First-principles data

* Ag2TlRbCl5 (space group P4/mmm): r2SCAN+rVV10 volume 27.1 Å³/atom
* Ag4SF2 (space group P21/m): r²SCAN volume 17.4 Å³/atom